Computed values

Calculations on a neutral arsenic vacancy defect (site 2 of 4) in B₅SbAs₄ in R3m (30-atom cell, from the pure elements) with DFT-LDA (remark: doubtful: it includes the strain energy of another functional's geometry) yield a ΔEf of 5.90 eV. Calculations on a neutral aluminum vacancy defect (site 2 of 3) in Zr₂NiAl₈ in P4/mmm (33-atom cell, from the pure elements) with PET-MAD-S 1.6 (machine-learned potential) yield a ΔEf of 1.39 eV. Calculations on a neutral potassium vacancy defect (site 2 of 2) in K₂S₂O₅ in P2₁/m (36-atom cell, from the pure elements) with SevenNet-0 (machine-learned potential) yield a ΔEf of 2.83 eV. Calculations on a neutral phosphorus antisite on the nickel site (11-fold site) in FeNi₅P in P4/mmm (28-atom cell, from the pure elements) with DFT (PBEsol) yield a ΔEf of 0.63 eV. With r²SCAN+D3(BJ), we obtain for a neutral calcium vacancy defect in rubidium calcium trichloride in R3c (40-atom cell, from the pure elements) a ΔEf of 10.73 eV. With r²SCAN+rVV10, we obtain for a neutral Zn vacancy in Mg3Zn2Sn in P4/mmm (54-atom cell, from the pure elements) a ΔEf of 0.31 eV. Calculations on a neutral calcium antisite on the strontium site in SrCaPt in F4̄3m (48-atom cell, from the pure elements) with DFT (PBEsol) yield a ΔEf of -0.19 eV. Calculations on a neutral copper vacancy defect in CuAu₂F₈ in P2₁/c (Cu-rich) with r2SCAN meta-GGA yield a ΔEf of 5.07 eV.